{"compound": "Heusler LiNi2Sn", "method": "DFT (PBEsol)", "cell volume [Å³]": 207.2, "number of atoms in the cell": 16, "volume per atom [Å³]": 12.95}
{"compound": "HfZrRu2O8", "space_group": "C222, #21", "method": "DFT (PBEsol)", "remark": "not the ground state", "cell volume (24 atoms) [Å³]": 309.7}
{"compound": "In3AlN4", "space_group": "Cm, #8", "method": "hybrid DFT (HSE06)", "cell volume [Å³]": 234.7, "number of formula units Z": 2, "volume per atom [Å³]": 14.67}
{"compound": "Cs3Sr2UTe6", "space_group": "C2/m, #12", "method": "r²SCAN+rVV10", "cell volume [Å³]": 1013, "number of formula units Z": 2, "volume per atom [Å³]": 42.22}
{"compound": "LaYGa2Al2", "space_group": "P-3m1, #164", "method": "DFT (PBEsol)", "cell volume [Å³]": 133.2, "number of formula units Z": 1}
{"compound": "CuInSSe", "space_group": "I2_12_12_1, #24", "method": "hybrid DFT (HSE06)", "cell volume [Å³]": 369.7, "number of formula units Z": 4}
{"compound": "InGaAl2N4", "space_group": "P3m1, #156", "method": "rSCAN", "cell volume (8 atoms) [Å³]": 95.40}
{"compound": "HfZr2NbO8", "space_group": "Pmm2, #25", "method": "MACE-MPA-0 (machine-learned potential)", "cell volume (Z = 1) [Å³]": 136.8}
{"compound": "Mn5Al", "space_group": "Cmmm", "method": "DFT (PBEsol)", "cell volume (Z = 2) [Å³]": 132.7}
{"compound": "TaS2", "space_group": "R-3m, #166", "method": "SCAN+rVV10", "cell volume (hexagonal axes) [Å³]": 177.9, "number of atoms in the cell": 9, "volume per atom [Å³]": 19.77}
{"compound": "FeCo3Pd", "space_group": "Imm2, #44", "method": "DFT (PBEsol)", "cell volume [Å³]": 115.4, "number of atoms in the cell": 10}
{"compound": "La2SnCl2", "space_group": "P-3m1, #164", "method": "DFT (PBE)", "cell volume [Å³]": 156.4, "number of atoms in the cell": 5, "volume per atom [Å³]": 31.29}
{"compound": "CaGa2", "space_group": "Fd-3m", "method": "TPSS", "cell volume [Å³]": 491.2, "number of formula units Z": 8, "volume per atom [Å³]": 20.47}
{"compound": "ZnSnSbP", "space_group": "Cc", "method": "r²SCAN+rVV10", "cell volume (16 atoms) [Å³]": 421.3}
{"compound": "Sr2SbSnAs", "space_group": "P2_1/m, #11", "method": "DFT (PBEsol)", "cell volume [Å³]": 332.6, "number of formula units Z": 2}
{"compound": "RbCuH2", "space_group": "C2/c, #15", "method": "DFT (r2SCAN)", "cell volume [Å³]": 278.6, "number of formula units Z": 4}